Calculated properties

The (11-20) surface of wurtzite ZnS (P63mc) (ending in ZnS over ZnS) was studied in r2SCAN, where its surface energy equals 0.50 J/m².

Within r²SCAN+rVV10, Ba2CaSb4Sn2 (C2/m, no. 12) is found to have an elastic constant (C44) of 9.1 GPa, an elastic constant (C55) of 15.3 GPa, an elastic constant (C66) of 16.0 GPa, an elastic constant (C15) of 2.1 GPa, an elastic constant (C25) of 1.7 GPa and an elastic constant (C35) of -2.2 GPa.

Within r²SCAN+rVV10, MoS10Ta4 (Cm, no. 8) is found to have a log moment slope with log volume of 0.66 and a hydrostatic bulk modulus of 39.1 GPa.

K3Nb2O9Os (P-3m1, no. 164) was studied in r2SCAN, where its volume equals 12.4 Å³ per atom.